First-principles data

formula & symmetry & case & method & remark & result \\
\hline
monoclinic Mg2Si5N8 & Cc, monoclinic & - & r²SCAN & - & rms displacement along one axis at 298 K (Mg) 0.088 Å; rms displacement along one axis at 298 K (Si) 0.053 Å; rms displacement along one axis at 298 K (N) 0.067 Å \\
Cs2ZnZrS4 & Fddd & - & r²SCAN+rVV10 shifted to the HSE06 gap & - & onset of direct absorption at 1 per μm 4.34 eV; calculated onset above band gap 0.27 eV; onset of direct absorption at 10 per μm 4.44 eV; direct absorption at 589 nm 0.00 per μm; efficiency of an ideal solar cell 0.5 μm thick by direct absorption 0.0 % \\
Zr6CoNi & Amm2 & - & r²SCAN & - & mean Bader basin volume (Zr) 19.5 Å³; mean Bader basin volume (Co) 20.6 Å³; mean Bader basin volume (Ni) 20.6 Å³ \\
tetragonal BaZnAs2 & I4/mmm, tetragonal & - & r²SCAN+rVV10 & - & electrons per atom (filled shells, As 4p) 4.3; band centre from the Fermi level (filled shells, As 4p) -2.36 eV \\
L12 CrNi3 & - & - & r²SCAN & - & density 8.62 g/cm³ \\
monoclinic Mg5ZnSb4 & Pm, monoclinic & - & HSE & - & calculated least direct gap 0.75 eV \\
Ga5TiO4 & P63/mmc & - & r²SCAN & the magnetic order is undecided & largest atomic moment 0.58 μB; magnetisation 0.00 T; size of the spin polarisation at Fermi level 0.00 %; lead of parallel spins over the best other order -1 meV per magnetic atom \\
B2 RhGa & Pm-3m, cubic & holes & HSE06 + spin-orbit coupling & - & Seebeck coefficient at 300 K (doping 1e+18 per cm³) -3 μV/K; Seebeck coefficient at 300 K (doping 1e+19 per cm³) -3 μV/K; Seebeck coefficient at 300 K (doping 1e+20 per cm³) -3 μV/K; Seebeck coefficient at 300 K (doping 1e+21 per cm³) -3 μV/K \\